Crystal; Space group; Theory; Result
SrGaSi; P-6m2, #187; r2SCAN; "unit cell volume (3 atoms) 71.61 Å³; volume per atom 23.87 Å³"
B19 WIr; Pmma; PBEsol; unit cell volume (Z = 2) 58.84 Å³
Ni2CuAl; I-4m2, #119; EAM (force field); "unit cell volume 99.07 Å³; number of formula units Z 2"
Nb3Ga4; Immm, #71; HSE06; "unit cell volume 228.3 Å³; number of atoms in the cell 14; volume per atom 16.31 Å³"
Ir2WTiO8; Pm, #6; PBE; "unit cell volume 133.6 Å³; number of formula units Z 1"
BaCaAsI; Pmm2, #25; PBEsol+D3(BJ); "unit cell volume 178.0 Å³; number of atoms in the cell 4; volume per atom 44.50 Å³"
Ca3AgIn2; P4/mmm, #123; PBEsol; unit cell volume (6 atoms) 157.6 Å³
Y2RuZn; P4/mmm, #123; HSE06; "unit cell volume 85.08 Å³; number of atoms in the cell 4; volume per atom 21.27 Å³"
Pd2AlSi; Fm-3m, #225; PBEsol; "unit cell volume 221.9 Å³; number of atoms in the cell 16"
Zr3InN; Imma, #74; PBEsol; "unit cell volume (Z = 4) 356.6 Å³; volume per atom 17.83 Å³"
ScInN2; P4/nmm, #129; SOGGA11; "unit cell volume 97.00 Å³; number of atoms in the cell 8"
Ba2SrLa2Cu2Ti3O15; Pc, #7; r²SCAN+U; "unit cell volume (Z = 2) 613.5 Å³; volume per atom 12.27 Å³"